compound & symmetry & case & lab value & method & remark & result \\
\hline
zinc-blende CuCl & F-43m & - & zone-centre LO phonon 212 cm⁻¹ (zinc blende, 190 K, Raman) & B3LYP & - & highest Γ-point phonon frequency including LO-TO splitting 184 1/cm; ω_LO(Γ) 184 1/cm \\
Al9 Ca2 Pt3 & Cmcm, No. 63 & - & - & r²SCAN & - & Ca 3d partial density of states at the Fermi level per eV per Ca atom 0.25; Pt 5d partial density of states at the Fermi level per eV per Pt atom 0.065; Al 3p partial density of states at the Fermi level per eV per Al atom 0.12 \\
Ca3 Pb1 S4 & Pmmm, No. 47 & - & - & r2SCAN shifted to the HSE06 gap with spin–orbit coupling & - & static refractive index n(0) 2.53; high-frequency dielectric constant 6.43; index of refraction at 589 nm 2.98; long-wavelength refractive-index anisotropy 0.294; birefringence value (Δn) at λ = 589 nm 0.962; photon energy at which the direct absorption coefficient reaches 1 μm⁻¹ 2.12 eV \\
Cl12 Mn5 Na1 & C2/m, No. 12 & - & - & r2SCAN+U+rVV10 & - & depth of the opposite-spin VBM below the overall VBM 1.03 eV; opposite-spin conduction band edge above the CBM 3.50 eV \\
Ag2 Mn1 Sn1 Te4 & I-42m, No. 121 & - & - & r2SCAN+rVV10 & - & largest site-resolved magnetic moment 4.35 μB; saturation magnetization 0.00 T; energy advantage of parallel spin alignment over the best alternative arrangement -15 meV per magnetic atom \\
Ca1 Cd2 O3 & Cmcm, No. 63 & temperature: 300, mass of: Ca, mass: 24.3 & - & Boltzmann equation in r2SCAN, with Ca's mass set to 24.3 & - & share of κ_lat due to interband phonon tunnelling at 300 K (r2SCAN, Boltzmann equation, mass substitution on one element) 2.28 %; 4-phonon to total scattering rate ratio τ_4ph⁻¹/τ_tot⁻¹ for heat-carrying modes with one element's mass rescaled (phonon BTE, r2SCAN, 300 K) 10.8 %; phonon mean free path at 50% cumulative lattice thermal conductivity at 300 K (BTE, r2SCAN, one element's mass changed) 110.5 nm; a-axis lattice thermal conductivity κ_lat at 300 K with mass substitution on one element (r2SCAN, phonon BTE) 8.22 W/(m K); r2SCAN lattice thermal conductivity κ_lat in the b direction at 300 K from the Boltzmann transport equation with one element's mass altered 8.06 W/(m K); phonon thermal conductivity in the c direction at 300 K from the BTE with r2SCAN force constants and one element assigned a different mass 18.88 W/(m K) \\
stannite Cu2CdSnS4 & I-42m, No. 121 & electrons as charge carriers & - & r2SCAN with spin–orbit coupling & The undoped crystal's own electrons and holes change the coefficient by 10 μV/K or more up to 10¹⁸ per cm³ at 600 K and up to 10¹⁹ at 900 K, and the second set's often at heavier doping and lower temperature too. Those values hang on the gap, and on giving electrons and holes the same relaxation time. r2SCAN usually makes a gap too narrow. HSE06 gives these bands a gap of 1.07 eV & thermoelectric power at 900 K and a carrier density of 1e+18 cm⁻³ -113 μV K⁻¹; thermoelectric power at 900 K and a carrier density of 1e+19 cm⁻³ -142 μV K⁻¹; thermoelectric power at 900 K and a carrier density of 1e+20 cm⁻³ -89 μV K⁻¹ \\
B2 O6 Sr2 Zn1 & C2/m, No. 12 & - & - & r²SCAN & - & calculated band-gap energy 4.63 eV \\
As4 Sr5 & Cmce, No. 64 & (001) surface, terminated by 2 Sr, with As beneath, from the bulk band edges & - & HSE06 & - & surface electron affinity χ 1.49 eV \\
Hf1 Ni1 O4 Zn1 & Imma, No. 74 & - & - & r2SCAN+U & - & n-type DOS effective mass 0.38 m_0; effective density of states for electrons at T = 300 K 6e+18 cm⁻³; energy offset of the next same-spin conduction band 0.42 eV; effective mass of a hole (m*_h) 2.2 m_0; hole DOS effective mass 6.3 m_0; effective valence band density of states (300 K) 3.9e+20 cm⁻³ \\
Cu1 O4 Os1 & P2/c, No. 13 & - & - & r²SCAN & - & D_calc 8.40 g/cm^3; ΔE vs. competing phases 18 meV/atom; cohesive energy 4.86 eV atom⁻¹; total density of states (TDOS) at E_F 0.31 per eV per atom \\
LiTiSi2O6 pyroxene & - & - & - & r2SCAN+U & - & saturation magnetization 0.11 T \\